{"compound": "ThCs2Br6", "space_group": "Fm-3m", "method": "r²SCAN+rVV10", "centroid of the occupied Br 4p PDOS (E_VBM = 0) [eV]": -1.06}
{"compound": "hexagonal-diamond Ge", "system": "[0001], [11-20] shear strain component = +4.5%", "method": "r²SCAN", "lowest optical phonon frequency at Γ (imaginary shown as negative) [cm-1]": 58.15}
{"compound": "MnK3Cl7", "space_group": "P4/mbm", "method": "r²SCAN+U+rVV10", "maximum local spin magnetic moment μ_spin within a sphere [μ_B]": 3.14, "energy of the lowest competing magnetic order relative to the lowest altermagnetic order [meV per magnetic atom]": -15}
{"compound": "CrSmTeO6", "space_group": "P-31c", "system": "temperature: 600 K", "method": "r²SCAN+U", "phonon thermal conductivity along the a axis [W/m·K]": 4.9, "lattice thermal conductivity κl in the b direction [W/m·K]": 4.9, "κL,c [W/m·K]": 4.0}
{"compound": "Ni2Ag2TeO6", "space_group": "C2/m", "method": "AM05+U", "magnetic moment [μB/atom]": 0.36}
{"compound": "AlLi5Si2O8", "space_group": "C2", "method": "r²SCAN shifted to the HSE06 gap", "n(0)": 1.57, "ε∞": 2.46, "refractive index n (λ = 589 nm)": 1.58, "long-wavelength refractive-index anisotropy": 0.011, "birefringence at 589 nm": 0.012, "Abbe number Vd": 73}
{"compound": "ReSrF6", "space_group": "R-3", "method": "SevenNet-l3i5 (machine-learned potential)", "remark": "without LO-TO splitting", "highest optical phonon frequency at Γ [cm-1]": 604}
{"compound": "ordered GaTe0.5Se0.5", "space_group": "P6_3mc", "system": "2D sheet, 2-layer slab", "method": "r²SCAN+D3(BJ)", "remark": "doubtful", "E_vac − E_CBM [eV]": 4.35}
{"compound": "Cr2Ni9Al", "space_group": "P4/mmm", "method": "r²SCAN", "Cr 3d PDOS at EF (states/eV/Cr atom)": 1.26, "Ni 3d PDOS at EF (states/eV/Ni atom)": 0.95, "Al 3p PDOS at EF (states/eV/Al atom)": 0.11}
{"compound": "HfZrTiSe6", "space_group": "P312", "method": "rev-vdW-DF2", "formation energy from the elements [eV/atom]": -1.28}
{"compound": "Ba2SrTi3O9", "space_group": "Cmm2", "system": "electrons", "method": "r²SCAN+SOC", "thermoelectric power at 900 K and a carrier density of 1e+18 cm⁻³ [μV/K]": -678, "thermoelectric power at 900 K and a carrier density of 1e+19 cm⁻³ [μV/K]": -480, "thermoelectric power at 900 K and a carrier density of 1e+20 cm⁻³ [μV/K]": -285, "thermoelectric power at 900 K and a carrier density of 1e+21 cm⁻³ [μV/K]": -118}
{"compound": "MnPr2BaS5", "space_group": "I4/mcm", "method": "HSE", "remark": "4f levels left out", "theoretical minimum vertical gap between the valence and conduction bands [eV]": 2.11}
{"compound": "MnMoW2B4", "space_group": "Pmm2", "method": "r²SCAN", "DOS at EF [per eV per atom]": 0.30}
{"compound": "Ca2Rh6B", "space_group": "Fm-3m", "method": "r²SCAN", "absorption cross section per unit volume of a small sphere in water from 400 to 700 nm [μm²/μm³]": 19, "absorption cross section per unit volume of a small sphere in water from 700 to 1350 nm [μm²/μm³]": 2.9}
{"compound": "RhRuMn6", "space_group": "P4/mmm", "method": "r²SCAN", "stiffness coefficient c11 [GPa]": 225, "stiffness coefficient c12 [GPa]": 32.2, "stiffness coefficient c13 [GPa]": 111, "stiffness coefficient c33 [GPa]": 170, "stiffness coefficient c44 [GPa]": 120, "stiffness coefficient c66 [GPa]": 65.3}
{"compound": "Ca13Zn2", "space_group": "P-1", "method": "r²SCAN", "NN Ca–Zn separation [Å]": 3.09, "dNN(Ca–Ca) [Å]": 3.60}
{"compound": "Cr4InAlC2", "space_group": "P-6m2", "method": "r²SCAN", "magnetic moment [μB/atom]": 0.06}
{"compound": "AuAgMgSc", "space_group": "F-43m", "method": "r²SCAN", "mean atoms-in-molecules (AIM) basin volume for Sc [Å3]": 11.2, "mean atoms-in-molecules (AIM) basin volume for Mg [Å3]": 6.1, "mean atoms-in-molecules (AIM) basin volume for Ag [Å3]": 25.5, "mean atoms-in-molecules (AIM) basin volume for Au [Å3]": 31.3}
{"compound": "ZnAuPdLa", "space_group": "R3m", "method": "r²SCAN", "n(La 5d) per atom summed over filled states": 2.2, "occupied La 5d band centre relative to EF [eV]": -2.67, "n(La 4f) per atom summed over filled states": 0.2, "occupied La 4f band centre relative to EF [eV]": -2.38, "n(Pd 4d) per atom summed over filled states": 9.4, "occupied Pd 4d band centre relative to EF [eV]": -3.19}
{"compound": "MnBr3(111) surface", "space_group": "Fddd", "method": "r²SCAN", "remark": "on (111), O next to Mn, H to Br", "r2SCAN H2O(g) dissociative chemisorption barrier [eV]": 0.86, "DFT-r2SCAN reaction barrier for H2O dissociation from the adsorbed molecular precursor [eV]": 1.52, "TS energy for H2O bond scission calculated with the r2SCAN meta-GGA [eV]": 0.86, "EFS(H2O dissociation, adjacent fragments, r²SCAN) [eV]": 0.62}
{"compound": "HoBi", "space_group": "Fm-3m", "method": "r²SCAN+rVV10", "n(Ho 5d) per atom summed over filled states": 2.0, "n(Bi 6s) per atom summed over filled states": 1.6, "occupied Bi 6s band centre relative to EF [eV]": -10.92, "n(Bi 6p) per atom summed over filled states": 3.8, "occupied Bi 6p band centre relative to EF [eV]": -2.41}
{"compound": "åkermanite (MgCa2Si2O7)", "system": "(001) facet, terminated by a half-occupied layer of Ca, with 2 O beneath", "method": "r²SCAN", "E_surf [J/m2]": 1.10}
{"compound": "perovskite NiKF3", "method": "r²SCAN+U", "average self-force constant of K [N/m]": 44, "average self-force constant of Ni [N/m]": 237, "average self-force constant of F [N/m]": 100}
{"compound": "Al11NaO17", "space_group": "R3m", "observed": "Al11NaO17 (β-alumina, P63/mmc): band gap 6.0 eV", "method": "r²SCAN", "r2SCAN gap without SOC [eV]": 5.34}
{"compound": "YPb3 contact on AlN(10-10)", "method": "r²SCAN with HSE06 band edges", "remark": "this method failed its lab check", "n-SBH [eV]": 2.32, "p-SBH [eV]": 3.29}
{"compound": "Ga4Mg", "space_group": "I4/mmm", "method": "r²SCAN", "reflectance at 450 nm [%]": 75, "reflectance at 550 nm [%]": 75, "reflectance at 633 nm [%]": 70, "reflectance at 650 nm [%]": 69}
{"compound": "Fm-3m HfO2(111) on Fdd2 Ba3P4(100)", "method": "r²SCAN+rVV10", "ideal work of separation (W_sep) [J/m2]": 0.64, "shortest distance across the interface [Å]": 2.54, "interface dipole Δ [eV]": -0.38}
{"compound": "Sc6Ga2CO", "space_group": "P4/mmm", "method": "r²SCAN", "B0 [GPa]": 109}
{"compound": "PrKO2", "space_group": "R-3m", "system": "temperature: 600 K", "method": "r²SCAN", "median velocity of phonons carrying heat along the best-conducting direction [km/s]": 2.3, "κ-weighted median phonon lifetime for transport along the most conductive direction [ps]": 2.5}
{"compound": "AgSc(SO4)2", "space_group": "C2/m", "method": "r²SCAN", "vibrational Helmholtz free energy at 50 K [meV/atom]": 88, "vibrational Helmholtz free energy at 100 K [meV/atom]": 86, "vibrational Helmholtz free energy at 200 K [meV/atom]": 74, "vibrational Helmholtz free energy at 298 K [meV/atom]": 56, "vibrational Helmholtz free energy at 600 K [meV/atom]": -31, "vibrational Helmholtz free energy at 1000 K [meV/atom]": -198}
{"compound": "Ni2Ti3V(PO4)6", "space_group": "P1", "method": "HSE", "theoretical minimum vertical gap between the valence and conduction bands [eV]": 1.52}
{"compound": "Pb3Gd", "space_group": "R-3m", "method": "HISS", "DOS near EF (about ±0.4 eV) [states/eV per atom]": 0.517, "spin polarization near the Fermi level [%]": 5.28, "largest atomic spin magnetic moment [μ_B]": 7.193}